Calculated properties

With r2SCAN meta-GGA, we obtain for Hf4NiAuP2 in Pm a lightness in the CIE L*a*b* color space of 71, a color coordinate a* of 3, a b* value of 0.00 and a CIELAB chroma C* of 3.
Calculations on monoclinic Y2AuZn in Pm, No. 6 with r2SCAN meta-GGA yield a lightness in the CIE L*a*b* color space of 80, a color coordinate a* of -4, a b* value of 12 and a CIELAB chroma C* of 13.
Calculations on monoclinic Ca3Cu3Ga8 in C2/m, No. 12 with r2SCAN meta-GGA yield a lightness in the CIE L*a*b* color space of 84, a color coordinate a* of 2, a b* value of 4 and a CIELAB chroma C* of 4.
Calculations on rhombohedral Pd3Cd2In2 in R-3m, No. 166 with r2SCAN meta-GGA yield a lightness in the CIE L*a*b* color space of 86, a color coordinate a* of 3, a b* value of 26 and a CIELAB chroma C* of 27.
Calculations on Y2Rh2Ga in C2/c with r2SCAN meta-GGA yield a lightness in the CIE L*a*b* color space of 77, a color coordinate a* of 0.00, a b* value of 1 and a CIELAB chroma C* of 1.
Calculations on monoclinic Sr2PdAg2 in C2/m, No. 12 with r2SCAN meta-GGA yield a lightness in the CIE L*a*b* color space of 78, a color coordinate a* of -3, a b* value of 7 and a CIELAB chroma C* of 8.
Calculations on orthorhombic Zr3TiIn in Cmcm, No. 63 with r2SCAN meta-GGA yield a lightness in the CIE L*a*b* color space of 80, a color coordinate a* of 0.00, a b* value of 4 and a CIELAB chroma C* of 4.
Calculations on monoclinic Sc2ON in C2/c, No. 15 with r2SCAN meta-GGA yield a lightness in the CIE L*a*b* color space of 86, a color coordinate a* of -6, a b* value of 80 and a CIELAB chroma C* of 80.
With r2SCAN+U, we obtain for cubic KMg4Mn6O15 in Im-3m, No. 229 a lightness in the CIE L*a*b* color space of 38, a color coordinate a* of 0.00, a b* value of -14 and a CIELAB chroma C* of 14.
With r2SCAN meta-GGA, we obtain for hexagonal Pd3In2 in P63/mmc, No. 194 a lightness in the CIE L*a*b* color space of 84, a color coordinate a* of -1, a b* value of 5 and a CIELAB chroma C* of 5.
With r2SCAN meta-GGA, we obtain for Sc2W4Si5 in Ibam a lightness in the CIE L*a*b* color space of 76, a color coordinate a* of 1, a b* value of 2 and a CIELAB chroma C* of 2.
Calculations on tetragonal Ta3Ru2Rh in P4/mmm, No. 123 with r2SCAN meta-GGA yield a lightness in the CIE L*a*b* color space of 78, a color coordinate a* of -1, a b* value of -1 and a CIELAB chroma C* of 1.
Calculations on orthorhombic Ca3Ru2Zn9 in Immm, No. 71 with r2SCAN meta-GGA yield a lightness in the CIE L*a*b* color space of 82, a color coordinate a* of 1, a b* value of 0.00 and a CIELAB chroma C* of 1.
With r2SCAN+rVV10, we obtain for monoclinic TaS3 in P21/m, No. 11 a lightness in the CIE L*a*b* color space of 70, a color coordinate a* of 0.00, a b* value of 12 and a CIELAB chroma C* of 12.
Calculations on MoCrAl in I4mm with r2SCAN meta-GGA yield a lightness in the CIE L*a*b* color space of 80, a color coordinate a* of -3, a b* value of 4 and a CIELAB chroma C* of 5.
Calculations on orthorhombic TiCoAl2 in Cmcm, No. 63 with r2SCAN meta-GGA yield a lightness in the CIE L*a*b* color space of 75, a color coordinate a* of 3, a b* value of -1 and a CIELAB chroma C* of 3.
Calculations on tetragonal Y2RuIn8 in P4/mmm, No. 123 with r2SCAN meta-GGA yield a lightness in the CIE L*a*b* color space of 84, a color coordinate a* of 0.00, a b* value of 1 and a CIELAB chroma C* of 1.
Calculations on tetragonal MoNi2Ir in I-4m2, No. 119 with r2SCAN meta-GGA yield a lightness in the CIE L*a*b* color space of 83, a color coordinate a* of 0.00, a b* value of -3 and a CIELAB chroma C* of 3.
Calculations on Li2SrAg2Sb2 in R-3m with r2SCAN meta-GGA yield a lightness in the CIE L*a*b* color space of 73, a color coordinate a* of 0.00, a b* value of 0.00 and a CIELAB chroma C* of 1.
With r2SCAN meta-GGA, we obtain for Zr3Rh3Zn2 in P63/mcm a lightness in the CIE L*a*b* color space of 80, a color coordinate a* of 1, a b* value of -1 and a CIELAB chroma C* of 2.
Calculations on tetragonal YNi2Al5 in I4/mmm, No. 139 with r2SCAN meta-GGA yield a lightness in the CIE L*a*b* color space of 74, a color coordinate a* of 4, a b* value of -3 and a CIELAB chroma C* of 5.
Calculations on tetragonal La4GeSe3 in I4/mmm, No. 139 with r2SCAN+rVV10 yield a lightness in the CIE L*a*b* color space of 60, a color coordinate a* of 0.00, a b* value of 1 and a CIELAB chroma C* of 2.
Calculations on rhombohedral LaAu3In7 in R-3c, No. 167 with r2SCAN meta-GGA yield a lightness in the CIE L*a*b* color space of 86, a color coordinate a* of -1, a b* value of 1 and a CIELAB chroma C* of 1.
Calculations on trigonal Pd9Au2Bi4 in P-3m1, No. 164 with r2SCAN meta-GGA yield a lightness in the CIE L*a*b* color space of 79, a color coordinate a* of 1, a b* value of 1 and a CIELAB chroma C* of 1.